CdBeTe2 (I-42d, #122), hydrogen at an interstitial site; r2SCAN, against HSE06's band edges; defect's donor level, below the conduction-band bottom 1.68 eV; interstitial hydrogen's acceptor level above the valence-band top 0.98 eV; defect's deepest level, from the nearer band edge 0.98 eV